DFT results

formula, symmetry, method, result
Ba4Au2AsP, "P2/m, #10", PBEsol, cell volume (8 atoms) 282.1 Å³; volume per atom 35.27 Å³
RbHgCO3F, "P-6m2, #187", SevenNet-0 (machine-learned potential), volume of the conventional unit cell (7 atoms) 111.4 Å³
SrSbO3, "R-3, #148", r2SCAN, "unit cell volume (hexagonal axes, 30 atoms) 430.5 Å³; volume per atom 14.35 Å³"
Ta4Co7RuAl4, P-43m, PBEsol, cell volume V (Z = 1) 207.6 Å³
PdAg, "Pmmn, #59", rev-vdW-DF2, conventional cell volume (Z = 2) 65.12 Å³
LaCd3P3, P63/mmc, r2SCAN, conventional cell volume (Z = 2) 341.5 Å³; volume per atom 24.39 Å³
TiTa6Nb2, "P-3m1, #164", r2SCAN, cell volume (9 atoms) 161.0 Å³
CrNi14Ga, "P4/mmm, #123", r2SCAN, unit-cell volume (Z = 1) 173.0 Å³; volume per atom 10.81 Å³
LaMg2Ag4, "I4/mmm, #139", LDA, unit cell volume (14 atoms) 271.8 Å³; volume per atom 19.41 Å³
CaPb2Br6, "R-3m, #166", rVV10, unit cell volume (hexagonal axes) 927.6 Å³; number of formula units Z 3
SrZnAsH, "P3m1, #156", revTPSS, unit-cell volume 72.38 Å³; number of atoms in the cell 4
chalcopyrite CaGeN2, -, HSE06, unit cell volume 210.4 Å³; number of formula units Z 4; volume per atom 13.15 Å³
SnPtO4, "Cmmm, #65", mBEEF, cell volume V (12 atoms) 138.2 Å³
4H-GaSe, -, r²SCAN+D3(BJ), cell volume V 391.6 Å³; number of formula units Z 8
Al4CN2Se, "I-42m, #121", B3LYP, unit cell volume 213.5 Å³; number of atoms in the cell 16
GdNi3Al2, P6/mmm, r2SCAN, unit cell volume (Z = 1) 88.80 Å³
TlCu3In7Te12I, "R3, #146", r²SCAN+rVV10, "volume of the conventional unit cell (hexagonal axes, Z = 3) 2421 Å³; volume per atom 33.63 Å³"
Au2SO4, "Ccce, #68", r²SCAN+D4, cell volume V (28 atoms) 476.3 Å³; volume per atom 17.01 Å³
Si2STe2Se, Cm, rVV10, volume of the conventional unit cell 373.7 Å³; number of atoms in the cell 12
WReB8, Pmmm, r2SCAN, unit cell volume (Z = 1) 84.40 Å³
YTiO3, "Pm-3m, #221", r2SCAN, volume of the conventional unit cell 57.48 Å³; number of atoms in the cell 5
LiAu2, "Fd-3m, #227", PBEsol, unit cell volume 450.0 Å³; number of formula units Z 8
Ga4B3Sb7, "R3m, #160", r2SCAN, "unit cell volume (hexagonal axes, Z = 3) 1013 Å³; volume per atom 24.11 Å³"
MoCoNi2, "I4/mmm, #139", PBEsol, cell volume V 90.66 Å³; number of formula units Z 2; volume per atom 11.33 Å³